First-principles data

## amorphous (Ti₀.₆₅Zr₀.₂₇Si₀.₀₈)O₂
r2SCAN+rVV10 results
remark: a learned potential made the glass
density: 4.32 g/cm³

## monoclinic Li₃SiF₇ (space group Cm)
PBEsol results
density: 2.262 g/cm³
mean distance to the nearest neighbour: 1.725 Å
lattice constant a: 8.547 Å
lattice constant b: 6.389 Å
lattice constant c: 4.965 Å
β of the conventional cell: 99.85 °

## tetragonal Ni₄Zn₂AlGe (space group P4/mmm)
PBEsol results
density: 8.28 g/cm³
energy above competing phases: 16 meV/atom
states at Fermi level: 0.50 per eV per atom

## In5SnAs3Te (space group P1)
r2SCAN+rVV10 results
density: 5.60 g/cm³
energy above competing phases: 24 meV/atom
cohesive energy: 3.12 eV/atom

## monoclinic FeCu₄₇Sn₁₆ (space group Cm)
r²SCAN results
density: 9.12 g/cm³
energy above competing phases: 38 meV/atom
cohesive energy: 3.71 eV/atom
states at Fermi level: 0.27 per eV per atom

## rhombohedral YHg₂Te₄ (space group R3̄m)
r2SCAN+rVV10 results
density: 6.82 g/cm³
energy above competing phases: 117 meV/atom
cohesive energy: 2.83 eV/atom
states at Fermi level: 0.43 per eV per atom

## triclinic Mn₃FeV₂F₁₂ (space group P1̄)
r2SCAN+U results
density: 4.02 g/cm³
energy above competing phases: 11 meV/atom

## tetragonal CrGa (space group I4₁/amd)
PBEsol results
remark: not the ground state
density: 7.161 g/cm³
mean distance to the nearest neighbour: 2.480 Å
lattice constant a: 3.536 Å
lattice constant c: 18.05 Å
mean distance from the Ga site to its 2 nearest neighbours: 2.496 Å